Simulation summary

When Tm7S9 (R-3) is calculated with r²SCAN, from the Fermi surface, the mean plasma frequency is 3.53 eV.
When Zr2RhCu (P21/m) is calculated with r²SCAN+rVV10, from the Fermi surface, the mean plasma frequency is 2.98 eV.